{"formula": "CaY3Co4C4", "sg": "P-42m", "xc": "r²SCAN", "M_tot per f.u. [μB]": 0.00}
{"formula": "HfSnTe3", "sg": "Pnma", "xc": "r²SCAN", "M_tot per f.u. [μB]": 0.00}
{"formula": "orthorhombic Fe2AlB2", "sg": "Cmmm", "xc": "r²SCAN", "M_tot per f.u. [μB]": 2.99}
{"formula": "tetragonal GdAu2", "sg": "I4/mmm", "xc": "r²SCAN", "M_tot per f.u. [μB]": 0.00}
{"formula": "orthorhombic Rb2KFe2O4", "sg": "Cmcm", "xc": "PBE+U", "remark": "another spin order may be lower", "M_tot per f.u. [μB]": 1.00}
{"formula": "Pd6PH3", "sg": "Pmma", "xc": "r²SCAN", "M_tot per f.u. [μB]": 0.00}
{"formula": "tetragonal InAlSi2S6", "sg": "I4/mcm", "xc": "r²SCAN", "M_tot per f.u. [μB]": 0.00}
{"formula": "hexagonal CaNiZn", "sg": "P63/mmc", "xc": "r²SCAN", "M_tot per f.u. [μB]": 0.00}
{"formula": "orthorhombic Y3Pd", "sg": "Pnma", "xc": "r²SCAN", "M_tot per f.u. [μB]": 0.7}
{"formula": "tetragonal MgMnTe2", "sg": "P-4m2", "xc": "PBE0", "M_tot per f.u. [μB]": 0.00}
{"formula": "CoPdS2", "sg": "C2", "xc": "r²SCAN", "M_tot per f.u. [μB]": 0.00}
{"formula": "rhombohedral Ti3Mg2", "sg": "R-3m", "xc": "vdW-DF-C09", "remark": "another spin order may be lower", "M_tot per f.u. [μB]": 1.95}
{"formula": "hexagonal Sr3MnN3", "sg": "P63/m", "xc": "GGA-PBEsol", "remark": "another spin order may be lower", "M_tot per f.u. [μB]": 1.16}
{"formula": "Mn2FeTaO6", "sg": "R3", "xc": "r2SCAN+U", "M_tot per f.u. [μB]": 0.00}
{"formula": "Cs2Ag3Bi2", "sg": "R-3m", "xc": "r²SCAN", "remark": "the magnetic order is undecided", "M_tot per f.u. [μB]": 1.00}
{"formula": "orthorhombic Ti2Ta2CoAl7", "sg": "Imm2", "xc": "r²SCAN", "remark": "another spin order may be lower", "M_tot per f.u. [μB]": 1.30}
{"formula": "tetragonal Rb2PdI2Br4", "sg": "I4/mmm", "xc": "r2SCAN+rVV10", "M_tot per f.u. [μB]": 0.00}
{"formula": "orthorhombic CsCd2Br5", "sg": "Cmmm", "xc": "HSE06+D3", "M_tot per f.u. [μB]": 0.00}
{"formula": "KTiF4", "sg": "P4/mmm", "xc": "r2SCAN+rVV10", "M_tot per f.u. [μB]": 0.00}
{"formula": "tetragonal CrTiN2", "sg": "P4/mmm", "xc": "LDA", "remark": "other calculations of this phase find no net moment", "M_tot per f.u. [μB]": 2.38}
{"formula": "TaNbCo3Ni3", "sg": "Amm2", "xc": "LDA (VWN)", "M_tot per f.u. [μB]": 0.00}
{"formula": "rhombohedral CuNi2TeO6", "sg": "R3", "xc": "GGA-PBE", "remark": "another spin order may be lower", "M_tot per f.u. [μB]": 1.0}
{"formula": "cubic perovskite CaCoO3", "xc": "GGA-PBEsol", "remark": "doubtful", "M_tot per f.u. [μB]": 2.43}
{"formula": "Cr2MnO4", "sg": "Fd-3m", "xc": "TPSS", "remark": "not the ground state", "M_tot per f.u. [μB]": 11.00}